BiMoO4 in Cmcm / r2SCAN+rVV10 / computed electronic band gap: 0.00 eV